First-principles data

Compound	Symmetry	Theory	Remark	Result
Mn2Pd3Cu	No. 123	PBEsol+SOC	-	total spin moment per formula unit 0.01 μB
KTlTe2	No. 140	r²SCAN+rVV10	-	net moment per formula unit 0.00 μB
KMnSb2	No. 129	DFT-r2SCAN	-	total magnetic moment 0.00 μB/formula unit
LaFeN3	No. 12	DFT-r2SCAN	-	total magnetization per formula unit 0.00 Bohr magnetons
SnF4	No. 127	r²SCAN+rVV10	-	magnetic moment 0.00 μB/formula unit
Na4CrSeBr3	P4/nmm	DFT-r2SCAN	-	magnetic moment per formula unit 0.00 μB
Sc8Ti13C19	No. 143	DFT-r2SCAN	the magnetic order is undecided	magnetic moment 0.89 μB per formula unit
L21 Ru2MnGa	-	DFT-r2SCAN	-	total spin moment 0.00 μB/formula unit
NaLiGa6Sn2P8	No. 156	r²SCAN+rVV10	-	total magnetic moment per formula unit 0.00 μB
CeWO4	No. 15	DFT-PBEsol	another spin order may be lower	total magnetization per formula unit 0.95 Bohr magnetons
Sn5O6	No. 2	DFT-r2SCAN	-	total magnetization per formula unit 0.00 Bohr magnetons
SrMoF6	C2/m	DFT-PBEsol	other calculations of this phase find no net moment	magnetic moment 2.0 μB/formula unit
GdAlWO6	P312	r²SCAN+U	the magnetic order is undecided	magnetic moment per formula unit 7.00 μB
Mn2ZnHgSb4	P-3m1	DFT-PBEsol	not the ground state	net magnetic moment 5.04 μB per formula unit
rutile VO2	P42/mnm	rMS-RPBEl	-	net magnetic moment 1.00 μB per formula unit
Cs2AgCl3	Pnma	r²SCAN+rVV10	-	net magnetic moment 0.00 μB/formula unit
Rb2NiO3	P-1	r²SCAN+U	-	magnetic moment 0.00 μB/formula unit
TlSb3(N3)12	P1	r²SCAN+rVV10	-	net magnetic moment 0.00 μB/formula unit
Sn5Sb2Te2	No. 164	r²SCAN+rVV10	-	magnetic moment 0.00 μB/formula unit
Zr3Al2N	No. 213	DFT-r2SCAN	the magnetic order is undecided	magnetic moment 0.55 μB per formula unit
Hf3V2Se10	No. 164	PBE+D3(BJ)	another spin order may be lower	total spin moment 2.19 μB per formula unit
MnIr2	No. 65	DFT-HSE06	other calculations of this phase find no net moment	magnetic moment 3.26 μB per formula unit
Pu2TcH6	No. 225	DFT-r2SCAN	-	total spin moment 11.00 μB per formula unit
ZrTaCoSi2	No. 119	mBEEF	another spin order may be lower	net magnetic moment 1.98 μB per formula unit
FeRu6Ga5	No. 65	DFT-r2SCAN	-	net magnetic moment 0.00 μB per formula unit
CsRbSeO4	No. 12	DFT-r2SCAN	-	magnetic moment per formula unit 0.00 μB
Zr7Pd16Ga8Pb	No. 225	DFT-r2SCAN	-	magnetic moment 0.00 μB per formula unit
LiCuSi	No. 194	DFT-r2SCAN	-	net magnetic moment 0.00 μB/formula unit
Ba3Nb3HO8	No. 12	DFT-r2SCAN	-	total magnetic moment 0.00 μB per formula unit
Sc4Mg4O3	F-43m	r²SCAN+rVV10	the magnetic order is undecided	magnetic moment per formula unit 2.30 μB
AgF3	No. 178	DFT-r2SCAN	-	magnetic moment 0.00 μB/formula unit
PtVSbS6	No. 11	r²SCAN+rVV10	-	total spin moment 0.00 μB/formula unit